Simulation summary

[r2SCAN+rVV10] Cr2AsTe6 (space group P-31m): free-carrier plasma frequency = 2.60 eV, rms Fermi velocity ⟨v_F²⟩^(1/2) = 4.23 ×10⁵ m/s, product of resistivity and mean free path = 32.6 ×10⁻¹⁶ Ω m², lowest free-carrier plasma energy = 2.46 eV, largest intraband plasma frequency = 2.85 eV, ρ0λ along the best axis = 27.6 ×10⁻¹⁶ Ω m²
[r2SCAN+rVV10] C18H12Lu2O14 (space group P-1): bulk elastic modulus = 35 GPa
[r²SCAN] LuB2C2 (space group P4/mbm): electric field gradient Vzz at Lu = 6.01 ×10²¹ V/m², Lu quadrupolar asymmetry parameter ηQ = 0.00, Lu quadrupolar coupling magnitude = 507 MHz, highest nuclear quadrupole resonance frequency of lutetium = 109 MHz, electric field gradient Vzz at B = 1.37 ×10²¹ V/m², B quadrupolar asymmetry parameter ηQ = 0.27
[HSE06] Ru4BiCa3O14 (space group R-3m): calculated smallest direct band-gap energy Eg,dir = 0.77 eV